DFT results

r²SCAN run on Al-doped Ni₃Sn₄ (Al on 6/12 Sn sites) (remark: it fails the test of stability) finished: volume change on formation from the elements = -6.10 %, ΔH_f = -0.313 eV/atom, reaction energy for formation from competing phases = 0.16 eV/atom
r²SCAN run on Ba₂CuZn₆Al (space group R-3m, #166) finished: energy above the ground-state hull = 45 meV per atom, cohesive energy E_c = 2.26 eV per atom, total DOS at the Fermi energy = 0.49 per eV per atom, band-structure Sommerfeld coefficient γ_band = 11.5 mJ/(mol K²), density = 5.79 g/cc
r²SCAN run on MoPd₆Sn (space group P4/mmm, #123) finished: energy above the ground-state hull = 66 meV per atom, cohesive energy E_c = 4.41 eV per atom, total DOS at the Fermi energy = 0.55 per eV per atom, band-structure Sommerfeld coefficient γ_band = 10.32 mJ/(mol K²), density = 11.41 g/cc, formation enthalpy with spin-orbit coupling = -0.223 eV per atom
r²SCAN run on La₂Rh₂Ir₃B₄ (space group Fmmm, #69) finished: energy above the ground-state hull = 0.0 meV per atom, cohesive energy E_c = 6.71 eV per atom, total DOS at the Fermi energy = 0.33 per eV per atom, band-structure Sommerfeld coefficient γ_band = 8.5 mJ/(mol K²), density = 11.58 g/cc, formation enthalpy with spin-orbit coupling = -0.808 eV per atom
r²SCAN run on MnZr₂S₄ (space group Cm, #8) finished: energy above the ground-state hull = 71 meV per atom, cohesive energy E_c = 5.36 eV per atom, total DOS at the Fermi energy = 0.24 per eV per atom, band-structure Sommerfeld coefficient γ_band = 3.99 mJ/(mol K²), density = 4.16 g/cc
r²SCAN run on Sc₂IrAuC (space group P4/mmm, #123) finished: energy above the ground-state hull = 82 meV per atom, cohesive energy E_c = 6.01 eV per atom, total DOS at the Fermi energy = 0.26 per eV per atom, band-structure Sommerfeld coefficient γ_band = 3.05 mJ/(mol K²), density = 10.02 g/cc, formation enthalpy with spin-orbit coupling = -0.775 eV per atom
PBEsol+DMFT run on NbW₂Al (space group P4/mmm, #123), P4/mmm-ordered, unlike-pair fraction 67% finished: electronic specific heat coefficient = 6.920 mJ/(mol K²)
r²SCAN run on Mg₃TiPt₄ (space group P4/mmm, #123) finished: energy above the ground-state hull = 10 meV per atom, cohesive energy E_c = 5.00 eV per atom, total DOS at the Fermi energy = 0.40 per eV per atom, band-structure Sommerfeld coefficient γ_band = 7.44 mJ/(mol K²), density = 12.07 g/cc, formation enthalpy with spin-orbit coupling = -0.900 eV per atom
r²SCAN run on LaCoZn (space group P-62m, #189) finished: energy above the ground-state hull = 166 meV per atom, cohesive energy E_c = 3.44 eV per atom, total DOS at the Fermi energy = 0.66 per eV per atom, band-structure Sommerfeld coefficient γ_band = 4.65 mJ/(mol K²), density = 7.23 g/cc
PBEsol+DMFT run on Co₃CuAl₂ (space group P3m1, #156) finished: electronic specific heat coefficient = 43.206 mJ/(mol K²)
r²SCAN run on Ca₄Au₅Zn₂ (space group P2/m, #10) finished: energy above the ground-state hull = 70 meV per atom, cohesive energy E_c = 3.24 eV per atom, total DOS at the Fermi energy = 0.38 per eV per atom, band-structure Sommerfeld coefficient γ_band = 9.9 mJ/(mol K²), density = 8.46 g/cc, formation enthalpy with spin-orbit coupling = -0.666 eV per atom
r²SCAN run on Li₄NH (space group I4₁/a, #88) finished: heat capacity at constant volume (50 K) = 5.4 J/(mol K), heat capacity at constant volume (100 K) = 25.2 J/(mol K), heat capacity at constant volume (200 K) = 69.6 J/(mol K), heat capacity at constant volume (298 K) = 99.0 J/(mol K), heat capacity at constant volume (600 K) = 132.6 J/(mol K), heat capacity at constant volume (1000 K) = 142.8 J/(mol K)
PBEsol+DMFT run on CoRhNiAg (space group Cmm2, #35) finished: electronic specific heat coefficient = 105.48 mJ/(mol K²)
PBEsol+DMFT run on Co₂Pt₂Ni₃ (space group R3m, #160) finished: electronic specific heat coefficient = 121.38 mJ/(mol K²)
PBEsol+DMFT run on ZrCoNiZn (space group F-43m, #216) finished: electronic specific heat coefficient = 11.228 mJ/(mol K²)
r²SCAN run on Sr₂NiSn₂ (space group C2/m, #12) finished: energy above the ground-state hull = 85 meV per atom, cohesive energy E_c = 3.50 eV per atom, total DOS at the Fermi energy = 0.63 per eV per atom, band-structure Sommerfeld coefficient γ_band = 7.40 mJ/(mol K²), density = 5.59 g/cc, formation enthalpy with spin-orbit coupling = -0.553 eV per atom